compound; symmetry; case; method; phonon frequency below which 50% of the heat is carried for a grain size of 100 nm [1/cm]; phonon frequency below which 90% of the heat is carried for a grain size of 100 nm [1/cm]
Y3GaS6; Cmc21; temp. 600 K; r2SCAN meta-GGA; 52; 129
mullite-type YMn2O5; -; temp. 600 K; r2SCAN+U; 89; 279
La3O3S; R-3; at 300 K; r2SCAN meta-GGA; 67; 130
Y2Bi4S9; P-3c1; temp. 300 K; r2SCAN+rVV10; 33; 98
HfTaO3N; P21; temp. 300 K; r2SCAN meta-GGA; 98; 265
Hf2Se3S; P-3m1; at 300 K; r2SCAN+rVV10; 50; 105
Mg2CoF6; R3; temp. 300 K; r2SCAN+U; 82; 221
Sr2FeCrAsO3; P4/nmm; at 600 K; r2SCAN meta-GGA; 75; 282